DFT results

1. YMg₄Ni in Pmma: r²SCAN interband part of Im ε(ω) at a photon energy of 3 eV 8.9, interband part of Im ε(ω) at a photon energy of 5 eV 3.6
2. YSc3Ni2 in Pmc21: r²SCAN interband part of Im ε(ω) at a photon energy of 3 eV 14, interband part of Im ε(ω) at a photon energy of 5 eV 5.8
3. Zr₃Ni₂Si₃ in Cmcm: r²SCAN interband part of Im ε(ω) at a photon energy of 3 eV 14, interband part of Im ε(ω) at a photon energy of 5 eV 10
4. LaZn₄Ga₃ in P4/mmm: r²SCAN interband part of Im ε(ω) at a photon energy of 0.5 eV 60, interband part of Im ε(ω) at a photon energy of 0.75 eV 40, interband part of Im ε(ω) at a photon energy of 1 eV 28, interband part of Im ε(ω) at a photon energy of 1.25 eV 18, interband part of Im ε(ω) at a photon energy of 1.5 eV 14, interband part of Im ε(ω) at a photon energy of 2 eV 24
5. TiTa₄W in C2/m: r²SCAN interband part of Im ε(ω) at a photon energy of 3 eV 17, interband part of Im ε(ω) at a photon energy of 5 eV 18
6. LaYBi₂ in R3̄m: r2SCAN+rVV10 interband part of Im ε(ω) at a photon energy of 0.5 eV 1.3, interband part of Im ε(ω) at a photon energy of 0.75 eV 4.5, interband part of Im ε(ω) at a photon energy of 1 eV 13, interband part of Im ε(ω) at a photon energy of 1.25 eV 15, interband part of Im ε(ω) at a photon energy of 1.5 eV 13, interband part of Im ε(ω) at a photon energy of 2 eV 12
7. HgPt₂Se₃ in P3̄m1: r²SCAN interband part of Im ε(ω) at a photon energy of 3 eV 16, interband part of Im ε(ω) at a photon energy of 5 eV 7.2
8. NbRhIrCu in F-43m: r²SCAN interband part of Im ε(ω) at a photon energy of 0.5 eV 61, interband part of Im ε(ω) at a photon energy of 0.75 eV 53, interband part of Im ε(ω) at a photon energy of 1 eV 49, interband part of Im ε(ω) at a photon energy of 1.25 eV 42, interband part of Im ε(ω) at a photon energy of 1.5 eV 43, interband part of Im ε(ω) at a photon energy of 2 eV 28
9. Mg₄RhAu in C2/m: r²SCAN interband part of Im ε(ω) at a photon energy of 3 eV 12, interband part of Im ε(ω) at a photon energy of 5 eV 3.3
10. YIr₃Ge₂ in P6/mmm: r²SCAN interband part of Im ε(ω) at a photon energy of 3 eV 9.0, interband part of Im ε(ω) at a photon energy of 5 eV 6.5
11. Fe₂Ni₂Ir in C2/m: r²SCAN interband part of Im ε(ω) at a photon energy of 3 eV 19, interband part of Im ε(ω) at a photon energy of 5 eV 6.2
12. PtTi₂Te₆ in P3̄1m: r2SCAN+rVV10 interband part of Im ε(ω) at a photon energy of 3 eV 15, interband part of Im ε(ω) at a photon energy of 5 eV 6.5
13. Hf₃Pd₇ in C2/m: r²SCAN interband part of Im ε(ω) at a photon energy of 3 eV 21, interband part of Im ε(ω) at a photon energy of 5 eV 12
14. NbRh₂Pd₂ in Cmcm: r²SCAN interband part of Im ε(ω) at a photon energy of 3 eV 26, interband part of Im ε(ω) at a photon energy of 5 eV 7.2
15. Sr₃Mg₂Au₃In in Amm2: r²SCAN interband part of Im ε(ω) at a photon energy of 3 eV 5.7, interband part of Im ε(ω) at a photon energy of 5 eV 4.6
16. Nb₂VRu₃ in Pmma: r²SCAN interband part of Im ε(ω) at a photon energy of 3 eV 30, interband part of Im ε(ω) at a photon energy of 5 eV 14
17. Ba₃Mg₃Zn₈ in Immm: r²SCAN interband part of Im ε(ω) at a photon energy of 3 eV 9.5, interband part of Im ε(ω) at a photon energy of 5 eV 3.2
18. Y3PbC in Pm-3m: r²SCAN interband part of Im ε(ω) at a photon energy of 0.5 eV 1.1, interband part of Im ε(ω) at a photon energy of 0.75 eV 4.2, interband part of Im ε(ω) at a photon energy of 1 eV 15, interband part of Im ε(ω) at a photon energy of 1.25 eV 15, interband part of Im ε(ω) at a photon energy of 1.5 eV 21, interband part of Im ε(ω) at a photon energy of 2 eV 17
19. AuAsTe₄ in C2/m: r2SCAN+rVV10 interband part of Im ε(ω) at a photon energy of 0.5 eV 154, interband part of Im ε(ω) at a photon energy of 0.75 eV 129, interband part of Im ε(ω) at a photon energy of 1 eV 71, interband part of Im ε(ω) at a photon energy of 1.25 eV 36, interband part of Im ε(ω) at a photon energy of 1.5 eV 19, interband part of Im ε(ω) at a photon energy of 2 eV 9.9
20. YPt₅Sb in P4/mmm: r²SCAN interband part of Im ε(ω) at a photon energy of 0.5 eV 34, interband part of Im ε(ω) at a photon energy of 0.75 eV 27, interband part of Im ε(ω) at a photon energy of 1 eV 23, interband part of Im ε(ω) at a photon energy of 1.25 eV 31, interband part of Im ε(ω) at a photon energy of 1.5 eV 47, interband part of Im ε(ω) at a photon energy of 2 eV 39
21. YSc₄As₅ in Immm: r²SCAN interband part of Im ε(ω) at a photon energy of 3 eV 12, interband part of Im ε(ω) at a photon energy of 5 eV 7.9
22. Sc₄CoCu₂Al in R3̄m: r²SCAN interband part of Im ε(ω) at a photon energy of 0.5 eV 71, interband part of Im ε(ω) at a photon energy of 0.75 eV 43, interband part of Im ε(ω) at a photon energy of 1 eV 24, interband part of Im ε(ω) at a photon energy of 1.25 eV 15, interband part of Im ε(ω) at a photon energy of 1.5 eV 12, interband part of Im ε(ω) at a photon energy of 2 eV 13
23. MgZrZn2 in P4/mmm: r²SCAN interband part of Im ε(ω) at a photon energy of 0.5 eV 50, interband part of Im ε(ω) at a photon energy of 0.75 eV 51, interband part of Im ε(ω) at a photon energy of 1 eV 50, interband part of Im ε(ω) at a photon energy of 1.25 eV 19, interband part of Im ε(ω) at a photon energy of 1.5 eV 13, interband part of Im ε(ω) at a photon energy of 2 eV 16
24. Y₃PdPt₂Sn₃ in P6̄2m: r²SCAN interband part of Im ε(ω) at a photon energy of 0.5 eV 9.9, interband part of Im ε(ω) at a photon energy of 0.75 eV 14, interband part of Im ε(ω) at a photon energy of 1 eV 33, interband part of Im ε(ω) at a photon energy of 1.25 eV 28, interband part of Im ε(ω) at a photon energy of 1.5 eV 29, interband part of Im ε(ω) at a photon energy of 2 eV 24
25. TiRhPtAu in I4̄m2: r²SCAN interband part of Im ε(ω) at a photon energy of 3 eV 31, interband part of Im ε(ω) at a photon energy of 5 eV 7.1
26. Y2Ni2In3 in C2/m: r²SCAN interband part of Im ε(ω) at a photon energy of 3 eV 12, interband part of Im ε(ω) at a photon energy of 5 eV 7.8
27. La₆As₂P₃Te in C2/m: r2SCAN+rVV10 interband part of Im ε(ω) at a photon energy of 0.5 eV 0.75, interband part of Im ε(ω) at a photon energy of 0.75 eV 0.27, interband part of Im ε(ω) at a photon energy of 1 eV 0.24, interband part of Im ε(ω) at a photon energy of 1.25 eV 1.3, interband part of Im ε(ω) at a photon energy of 1.5 eV 4.1, interband part of Im ε(ω) at a photon energy of 2 eV 7.3
28. Sr₂InBiAs in P2₁/m: r2SCAN+rVV10 interband part of Im ε(ω) at a photon energy of 3 eV 9.3, interband part of Im ε(ω) at a photon energy of 5 eV 6.8
29. gallium bismuthide in P2₁/m: r2SCAN+rVV10 interband part of Im ε(ω) at a photon energy of 3 eV 8.6, interband part of Im ε(ω) at a photon energy of 5 eV 3.3
30. Mg₄Sb₂N in I4/mmm: r²SCAN interband part of Im ε(ω) at a photon energy of 0.5 eV 37, interband part of Im ε(ω) at a photon energy of 0.75 eV 29, interband part of Im ε(ω) at a photon energy of 1 eV 10, interband part of Im ε(ω) at a photon energy of 1.25 eV 6.6, interband part of Im ε(ω) at a photon energy of 1.5 eV 3.1, interband part of Im ε(ω) at a photon energy of 2 eV 2.6
31. Na₂TeCl₅ in Cmcm: r2SCAN+rVV10 interband part of Im ε(ω) at a photon energy of 3 eV 0.03, interband part of Im ε(ω) at a photon energy of 5 eV 3.5
32. ZrSnTe in P4/nmm: r²SCAN interband part of Im ε(ω) at a photon energy of 0.5 eV 5.7, interband part of Im ε(ω) at a photon energy of 0.75 eV 4.4, interband part of Im ε(ω) at a photon energy of 1 eV 7.8, interband part of Im ε(ω) at a photon energy of 1.25 eV 14, interband part of Im ε(ω) at a photon energy of 1.5 eV 20, interband part of Im ε(ω) at a photon energy of 2 eV 19